monoclinic La₃Ga₂Se₇ (space group P2₁); r2SCAN+rVV10; conventional cell volume: 1256 Å³; number of atoms in the cell: 48
trigonal ReWTe₄ (space group P3̄m1); r2SCAN+rVV10 (remark: doubtful); conventional cell volume: 311.9 Å³; number of atoms in the cell: 12
orthorhombic Ti₂TaSn (space group Cmcm); MACE-MPA-0 (machine-learned potential); conventional cell volume: 287.1 Å³; number of atoms in the cell: 16
tetragonal BaPbSn₂O₆ (space group P4/mmm); PBE; conventional cell volume: 147.0 Å³; number of formula units Z: 1
cubic Rh₂Bi (space group Fm3̄m); LDA; conventional cell volume: 225.1 Å³; number of atoms in the cell: 12
tetragonal Sc₃RhCo₂ (space group I4/mmm); MACE-MPA-0 (machine-learned potential); conventional cell volume: 380.0 Å³; number of formula units Z: 4; volume per atom: 15.83 Å³
tetragonal Pt₄AgCuIn₂ (space group P4/mmm); LDA; conventional cell volume: 122.5 Å³; number of formula units Z: 1
hexagonal VRuNi (space group P6̄m2); PBEsol; conventional cell volume: 36.73 Å³; number of atoms in the cell: 3